First-principles data

* Mo2N on Ge(001): DFT-r2SCAN γ_int 1.03 J m⁻²
* TaSi₂/Ga₂AsSb (001): DFT-r2SCAN γ_int 1.54 J m⁻²